Calculated properties

Calculations on C11H7NO2 in P-1 with r²SCAN+rVV10 yield a C 2p orbital occupancy per atom of 2.7, an occupied C 2p band centre relative to the VBM of -4.74 eV, a H 1s orbital occupancy per atom of 0.7, an occupied H 1s band centre relative to the VBM of -5.92 eV, an O 2p orbital occupancy per atom of 4.6 and an occupied O 2p band centre relative to the VBM of -3.75 eV.

Calculations on NiLa4Se3 in P2/c with r²SCAN+rVV10 yield a ⟨V_Bader⟩(La) of 23.7 Å³, a ⟨V_Bader⟩(Ni) of 28.9 Å³ and a ⟨V_Bader⟩(Se) of 32.9 Å³.

Calculations on Ba2H3Cl in P-3m1 with GGA-PBEsol yield a static dielectric constant of 11.0.

Calculations on non-crystalline 58.7Ta2O5·27GeO2·14.3TiO2 with r²SCAN+rVV10 (remark: a learned potential made the glass) yield a harmonic specific heat at 500 K of 0.389 J/(g K) and a harmonic specific heat at 600 K of 0.404 J/(g K).

Calculations on CuHoSb2 in P4/nmm with r²SCAN yield an unscreened Drude plasma energy of 5.07 eV, a minimum unscreened plasma energy over polarizations of 2.33 eV, a lowest plasmon energy ħω_pl of 15.43 eV, a solar energy absorption of an opaque layer of 45 %, a VLT (10 nm film) of 26 % and a hyperbolic window width of 0.00 eV.

Calculations on Cr5O10P2 in P-1 with HSE yield a largest magnitude of the magnetisation integrated over one Cr-centred atomic sphere of 3.07 μ_B.

Calculations on NiFeNb6 in I4/mmm with r²SCAN yield a bulk resistivity times mean free path along the axis where the product is largest of 15.1 ×10⁻¹⁶ Ω m².

With PBEsol+DMFT at 600 K with a fixed double counting, we obtain for MoMn4Ru3 in P-6m2 (double counting: fixed, bands: pbesol, kelvin: 600) a spectral weight on magnetic ions normalised to the total at the poorer edge of the DMFT energy gap, assigned 0 if there is no gap or a broad band sets it of 0.00 %.

Calculations on Cu2NiMg8 in C2/m with r²SCAN yield an electronic density of states at the Fermi level N(EF) of 0.36 per eV per atom.

Calculations on kesterite-type ZnCu2GeS4 with r²SCAN yield a mean coefficient of linear thermal expansion at 1000 K of 11.3 ppm/K and a mean coefficient of linear thermal expansion at 1300 K of 11.4 ppm/K.

With HSE06 + SOC, we obtain for CB electrons in Cu2SiO3 in Imm2 a thermopower S with 1e+18 carriers/cm³ at 600 K of -514 μV/K, a thermopower S with 1e+19 carriers/cm³ at 600 K of -317 μV/K and a thermopower S with 1e+20 carriers/cm³ at 600 K of -139 μV/K.

Calculations on amorphous In70Mg30 oxide with r²SCAN+rVV10 (remark: a learned potential made the glass) yield an electronic dielectric constant of 4.15 and a static dielectric constant (electronic + ionic) of 14.7.

With r²SCAN+rVV10, we obtain for Sr4LaSe5 in I4/mmm an electronic density of states at the Fermi level N(EF) of 0.18 per eV per atom.

Calculations on Ga3Sr3N5 in P-1 (at a temperature of 300 K) with r²SCAN yield a median heat-carrier MFP of 81 nm, a median group speed of heat-conducting phonon modes of 3.0 km/s and a median relaxation time of heat-carrying phonons of 20 ps.

With r²SCAN, we obtain for the (100) facet of mawsonite (SnFe2Cu6S8) (outermost layer CuSnS2, subsurface Cu2S2, from the bulk band edges) a VBM depth below vacuum of 5.40 eV.

Calculations on RbAgPuCl6 in P-31c with r²SCAN+U yield a Rb 4p orbital occupancy per atom of 6.0, an occupied Rb 4p band centre relative to the VBM of -9.53 eV, an Ag 4d orbital occupancy per atom of 9.9, an occupied Ag 4d band centre relative to the VBM of -1.46 eV, a Pu 6d orbital occupancy per atom of 2.2 and a Pu 5f orbital occupancy per atom of 4.8.

Calculations on a Fd-3m Ca2Ta2O7(100)/R-3c LaAlO3(01-12) junction, fit 3 with r²SCAN+rVV10 yield a shortest distance across the interface of 1.86 Å.

With r²SCAN, we obtain for BaGeO3 in P-1 a hole mass parallel to the c-axis of 2.5 m₀ and a hole effective mass mh* at 2° from [100] of 31 m₀.

Calculations on InHTe in C2/m with HSE yield a theoretical direct band gap of 2.09 eV, a theoretical band gap including spin-orbit coupling of 1.78 eV and a theoretical smallest same-k valence-to-conduction gap with SOC of 1.93 eV.

With r²SCAN, we obtain for hcp Os a wavelength of the reflectance dip of 580 nm and a dip reflectivity R_dip of 47 %.

Calculations on a P-4m2 AlInP2(100) [zincblende (110)]/I-42d CdSnP2(110) heterostructure with HSE (remark: not checked against measurements) yield a valence band discontinuity ΔEv (positive if higher in AlInP2) of -0.33 eV and a conduction band discontinuity ΔEc (positive if higher in AlInP2) of 0.65 eV.

With HSE, we obtain for Cu2CaSe2 in P-3m1 a theoretical bandgap of 1.87 eV.

Calculations on the Ba3SbBO3 (10-13) surface in P63/mmc with r²SCAN+rVV10 (remark: may be polar) yield a γ_surf of 0.83 J/m^2.

With HSE, we obtain for Fe3Ba2F10 in P21/c a largest magnitude of the magnetisation integrated over one Fe-centred atomic sphere of 3.46 μ_B.